Calculated properties

[PET-OMAD-S (machine-learned potential)] Ti3VC4 [Pm-3m, no. 221]: directionally averaged linear coefficient of thermal expansion (CTE) at 300 K = 5.214 10⁻⁶/K, Grüneisen γ(300 K) = 1.330, molar heat capacity at constant pressure and 300 K = 139.84 J/(mol K), entropy at 298.15 K = 105.84 J/(mol K)
[r2SCAN meta-GGA] La4AuC [C2/c, no. 15]: convex hull distance ΔE_hull = 87 meV per atom, cohesive energy Ec = 4.80 eV atom⁻¹, DOS at EF = 1.03 per eV per atom, bare Sommerfeld coefficient = 14.58 mJ/(mol K²), ρ_calc = 7.19 g/cm³, formation energy per atom including spin-orbit coupling = -0.352 eV atom⁻¹
[r2SCAN meta-GGA] Hf2Sn [Cmmm, no. 65]: convex hull distance ΔE_hull = 60 meV per atom, cohesive energy Ec = 5.65 eV atom⁻¹, DOS at EF = 0.55 per eV per atom, bare Sommerfeld coefficient = 3.90 mJ/(mol K²), ρ_calc = 12.24 g/cm³, formation energy per atom including spin-orbit coupling = -0.325 eV atom⁻¹
[r2SCAN meta-GGA] ScNi4Ga8 [I4/mmm, no. 139]: convex hull distance ΔE_hull = 61 meV per atom, cohesive energy Ec = 3.90 eV atom⁻¹, DOS at EF = 0.33 per eV per atom, bare Sommerfeld coefficient = 10.1 mJ/(mol K²), ρ_calc = 7.75 g/cm³
[r2SCAN meta-GGA] Pt2CuAu6 [C2/m]: convex hull distance ΔE_hull = 59 meV per atom, cohesive energy Ec = 3.97 eV atom⁻¹, DOS at EF = 0.35 per eV per atom, bare Sommerfeld coefficient = 7.38 mJ/(mol K²), ρ_calc = 18.44 g/cm³, formation energy per atom including spin-orbit coupling = 0.000 eV atom⁻¹
[r2SCAN meta-GGA] LaHf2N3 [P-3m1, no. 164]: convex hull distance ΔE_hull = 0.0 meV per atom, cohesive energy Ec = 7.02 eV atom⁻¹, DOS at EF = 0.23 per eV per atom, bare Sommerfeld coefficient = 3.24 mJ/(mol K²), ρ_calc = 11.1 g/cm³, formation energy per atom including spin-orbit coupling = -1.842 eV atom⁻¹
[PBEsol+DMFT] CaMnNiP2 [I-4m2]: γel = 15.705 mJ/(mol K²)
[r²SCAN+U] Sr3Fe2RhO9 [P4/mmm, no. 123]: convex hull distance ΔE_hull = 26 meV per atom, DOS at EF = 0.19 per eV per atom, bare Sommerfeld coefficient = 6.6 mJ/(mol K²), ρ_calc = 5.86 g/cm³